1. In0.17As0.26Se0.57 glass: r2SCAN+rVV10 (remark: a learned potential made the glass) phonon entropy Sph (T = 300 K) 5.02 k_B per atom, E_ZPE 24.9 meV per atom
2. TiRhAs in P-62m: PBEsol+DMFT Sommerfeld constant 3.756 mJ/(mol K²)
3. SrHf4N6 in Cmcm: r2SCAN, harmonic ω_upper/ω_lower of the lowest phonon gap (r2SCAN, 1 if none) 1.04, zero-point energy (r2SCAN) 64.0 meV per atom, lattice vibrational entropy (r2SCAN, T = 298 K) 233 J/(mol K)
4. Fe2PtGe in P4/mmm: DFT-r2SCAN hull distance 86 meV per atom, cohesive energy per atom 4.89 eV/atom, density of states at the Fermi energy 0.59 per eV per atom, unenhanced Sommerfeld coefficient γ 5.52 mJ/(mol K²), D_calc 11.58 g/cm3, formation energy with SOC -0.162 eV/atom
5. Sc4Pd2ZnGa in R-3m: DFT-r2SCAN hull distance 23 meV per atom, cohesive energy per atom 4.29 eV/atom, density of states at the Fermi energy 0.60 per eV per atom, unenhanced Sommerfeld coefficient γ 11.36 mJ/(mol K²), D_calc 5.99 g/cm3
6. CaLa4Ru in P2_1/m: DFT-r2SCAN hull distance 103 meV per atom, cohesive energy per atom 4.12 eV/atom, density of states at the Fermi energy 1.12 per eV per atom, unenhanced Sommerfeld coefficient γ 15.90 mJ/(mol K²), D_calc 5.40 g/cm3
7. Cu4Ni in I4/m: PBEsol+DMFT Sommerfeld constant 6.515 mJ/(mol K²)
8. Na3Tl3GeI8 in R-3m: r2SCAN+rVV10 heat capacity Cv at 50 K 260 J/(mol K), heat capacity Cv at 100 K 334 J/(mol K), heat capacity Cv at 200 K 363 J/(mol K), heat capacity Cv at 298 K 369 J/(mol K), heat capacity Cv at 600 K 374 J/(mol K), heat capacity Cv at 1000 K 374 J/(mol K)
9. CoRu3 in P-6m2: DFT-r2SCAN hull distance 108 meV per atom, cohesive energy per atom 5.80 eV/atom, density of states at the Fermi energy 0.81 per eV per atom, unenhanced Sommerfeld coefficient γ 7.64 mJ/(mol K²), D_calc 11.62 g/cm3
10. MgNdCo2P2 in P-3m1: PBEsol+DMFT Sommerfeld constant 10.644 mJ/(mol K²)
11. ZrTi4Ir in C2/m: PBEsol+DMFT Sommerfeld constant 21.246 mJ/(mol K²)
12. Hf3NiCu2Al3 in P-62m: DFT-r2SCAN hull distance 0.0 meV per atom, cohesive energy per atom 5.25 eV/atom, density of states at the Fermi energy 0.39 per eV per atom, unenhanced Sommerfeld coefficient γ 8.19 mJ/(mol K²), D_calc 9.36 g/cm3, formation energy with SOC -0.545 eV/atom
13. C2H2N8O3Pb in C2/c: r2SCAN+rVV10 vibrational entropy S_vib at T = 50 K 30 J/(mol K), vibrational entropy S_vib at T = 100 K 82 J/(mol K), vibrational entropy S_vib at T = 200 K 168 J/(mol K), vibrational entropy S_vib at T = 298 K 240 J/(mol K), vibrational entropy S_vib at T = 600 K 416 J/(mol K), vibrational entropy S_vib at T = 1000 K 581 J/(mol K)
14. Mn3RuS6 in R-3: DFT-r2SCAN hull distance 126 meV per atom, cohesive energy per atom 4.14 eV/atom, density of states at the Fermi energy 0.36 per eV per atom, unenhanced Sommerfeld coefficient γ 8.4 mJ/(mol K²), D_calc 4.42 g/cm3
15. Co2MnSn in Fm-3m: DFT-r2SCAN heat capacity at constant pressure (T = 300 K) 95.6 J/(mol K), specific heat (300 K) 0.328 J/(g K), Cel 1.2 J/(mol K)
16. La3S5 in P6_3/mcm: DFT-r2SCAN hull distance 69 meV per atom, cohesive energy per atom 5.63 eV/atom, density of states at the Fermi energy 0.06 per eV per atom, unenhanced Sommerfeld coefficient γ 1.20 mJ/(mol K²), D_calc 5.00 g/cm3
17. Gd5Rh3 in P63/mcm: DFT-r2SCAN hull distance 20 meV per atom, cohesive energy per atom 5.19 eV/atom, density of states at the Fermi energy 0.59 per eV per atom, unenhanced Sommerfeld coefficient γ 11.20 mJ/(mol K²), D_calc 9.54 g/cm3
18. LuCuAl in P-62m: DFT-r2SCAN hull distance 0.0 meV per atom, cohesive energy per atom 4.43 eV/atom, density of states at the Fermi energy 0.54 per eV per atom, unenhanced Sommerfeld coefficient γ 3.81 mJ/(mol K²), D_calc 8.23 g/cm3
19. Sr2Au3Al6 in P-62m: DFT-r2SCAN hull distance 32 meV per atom, cohesive energy per atom 3.78 eV/atom, density of states at the Fermi energy 0.34 per eV per atom, unenhanced Sommerfeld coefficient γ 8.9 mJ/(mol K²), D_calc 6.56 g/cm3, formation energy with SOC -0.582 eV/atom
20. GaAl5P3Sb3 in Pmm2: DFT-r2SCAN lowest Γ-point phonon frequency excluding acoustic modes (imaginary reported as negative) 57.08 cm⁻¹, direction-averaged CLTE at 300 K 4.104 ppm/°C, Grüneisen constant γ at 300 K 0.576, heat capacity at constant pressure (300 K) 263.6 J/(mol K), entropy (298.15 K) 330.6 J/(mol K)
21. Ni4AgAl5 in P4/mmm: DFT-r2SCAN hull distance 46 meV per atom, cohesive energy per atom 4.49 eV/atom, density of states at the Fermi energy 0.34 per eV per atom, unenhanced Sommerfeld coefficient γ 8.0 mJ/(mol K²), D_calc 6.29 g/cm3
22. B2AsP in P-4m2: PET-OMAD-S (machine-learned potential) entropy (298.15 K) 55.04 J/(mol K)
23. YAgSeS in Cmm2: DFT-r2SCAN heat capacity Cv at 50 K 38.8 J/(mol K), heat capacity Cv at 100 K 70.4 J/(mol K), heat capacity Cv at 200 K 90.0 J/(mol K), heat capacity Cv at 298 K 95.2 J/(mol K), heat capacity Cv at 600 K 98.4 J/(mol K), heat capacity Cv at 1000 K 99.2 J/(mol K)
24. infinite-layer PrNiO2: PBEsol+DMFT Sommerfeld constant 22.124 mJ/(mol K²)